Q: What does r2SCAN+rVV10 give for orthorhombic RbCuThSe3 (Cmcm)?
A: The VBM-referenced center of mass of the occupied Th 5f partial DOS is -1.33 eV, the electron occupation of the 4p subshell per selenium atom is 4.7 and the VBM-referenced center of mass of the occupied Se 4p partial DOS is -2.26 eV.

Q: What does r2SCAN+rVV10 give for rhombohedral TlAuCl2 (R-3m)?
A: The VBM-referenced center of mass of the occupied Cl 3p partial DOS is -2.69 eV.

Q: What does r2SCAN+rVV10 give for triclinic AuGaTe2 (P1)?
A: The VBM-referenced center of mass of the occupied Te 5s partial DOS is -11.30 eV, the electron occupation of the 5p subshell per tellurium atom is 4.3 and the VBM-referenced center of mass of the occupied Te 5p partial DOS is -2.92 eV.

Task: estimate the r2SCAN+rVV10 result for trigonal BaSrPbBr6 (P-31c).
Answer: VBM-referenced center of mass of the occupied Br 4p partial DOS -1.28 eV

Q: What does r2SCAN+rVV10 give for orthorhombic Cs2NiWS4 (Fddd)?
A: The VBM-referenced center of mass of the occupied S 3p partial DOS is -3.67 eV.

Task: estimate the r2SCAN+U+rVV10 result for MgInVCl6 (C2).
Answer: VBM-referenced center of mass of the occupied Cl 3p partial DOS -3.23 eV

Task: estimate the r2SCAN+U+rVV10 result for tetragonal RbTl2CuCl5 (I422).
Answer: VBM-referenced center of mass of the occupied Cu 3d partial DOS -3.76 eV, electron occupation of the 3p subshell per chlorine atom 5.5 and VBM-referenced center of mass of the occupied Cl 3p partial DOS -2.13 eV

Q: What does r2SCAN+rVV10 give for monoclinic RbTlGeS3 (C2/m)?
A: The VBM-referenced center of mass of the occupied Ge 4s partial DOS is -9.87 eV, the electron occupation of the 4p subshell per germanium atom is 2.2, the electron occupation of the 3p subshell per sulfur atom is 4.7 and the VBM-referenced center of mass of the occupied S 3p partial DOS is -2.02 eV.

Task: estimate the r2SCAN+rVV10 result for tetragonal CdIn2GeAs4 (I-42m).
Answer: VBM-referenced center of mass of the occupied Ge 4s partial DOS -9.45 eV, electron occupation of the 4p subshell per germanium atom 2.4, electron occupation of the 4s subshell per arsenic atom 1.6, VBM-referenced center of mass of the occupied As 4s partial DOS -10.79 eV, electron occupation of the 4p subshell per arsenic atom 3.8 and VBM-referenced center of mass of the occupied As 4p partial DOS -2.68 eV

Q: What does r2SCAN+rVV10 give for K2PuS3 (C2/m)?
A: The VBM-referenced center of mass of the occupied S 3p partial DOS is -1.67 eV.

Q: What does r2SCAN+U give for monoclinic Tl2YNpCl8 (P2/m)?
A: The VBM-referenced center of mass of the occupied Np 5f partial DOS is -0.38 eV, the electron occupation of the 3p subshell per chlorine atom is 5.4 and the VBM-referenced center of mass of the occupied Cl 3p partial DOS is -3.03 eV.

Task: estimate the r2SCAN+rVV10 result for tetragonal Cs2MgGeTe4 (I-42m).
Answer: VBM-referenced center of mass of the occupied Te 5s partial DOS -10.04 eV, electron occupation of the 5p subshell per tellurium atom 4.8 and VBM-referenced center of mass of the occupied Te 5p partial DOS -1.36 eV

Q: What does r2SCAN+rVV10 give for orthorhombic ordered AgTe0.5SeS0.5 (Cmc21)?
A: The VBM-referenced center of mass of the occupied Se 4p partial DOS is -2.75 eV, the electron occupation of the 3p subshell per sulfur atom is 4.7 and the VBM-referenced center of mass of the occupied S 3p partial DOS is -2.92 eV.

Task: estimate the r2SCAN+rVV10 result for monoclinic SrYAgTe3 (P21/m).
Answer: VBM-referenced center of mass of the occupied Te 5p partial DOS -2.28 eV

Q: What does r2SCAN+rVV10 give for orthorhombic PdGeS3 (Cmc21)?
A: The VBM-referenced center of mass of the occupied S 3p partial DOS is -3.67 eV.

Task: estimate the r2SCAN+U result for triclinic KPuSn2Cl8 (P-1).
Answer: VBM-referenced center of mass of the occupied Sn 5s partial DOS -4.60 eV, electron occupation of the 5p subshell per tin atom 1.3, electron occupation of the 3p subshell per chlorine atom 5.5 and VBM-referenced center of mass of the occupied Cl 3p partial DOS -2.54 eV

Q: What does r2SCAN+rVV10 give for monoclinic KSr2AcTe4 (P2/m)?
A: The VBM-referenced center of mass of the occupied Te 5s partial DOS is -9.76 eV, the electron occupation of the 5p subshell per tellurium atom is 5.1 and the VBM-referenced center of mass of the occupied Te 5p partial DOS is -1.36 eV.

Task: estimate the r2SCAN+rVV10 result for orthorhombic CaLaCuTeS2 (Cmcm).
Answer: VBM-referenced center of mass of the occupied Te 5s partial DOS -10.99 eV, electron occupation of the 5p subshell per tellurium atom 4.9, VBM-referenced center of mass of the occupied Te 5p partial DOS -2.53 eV, electron occupation of the 3p subshell per sulfur atom 4.9 and VBM-referenced center of mass of the occupied S 3p partial DOS -3.09 eV

Q: What does r2SCAN+rVV10 give for monoclinic BaYCuTe3 (P21/m)?
A: The VBM-referenced center of mass of the occupied Te 5s partial DOS is -11.03 eV, the electron occupation of the 5p subshell per tellurium atom is 4.9 and the VBM-referenced center of mass of the occupied Te 5p partial DOS is -2.66 eV.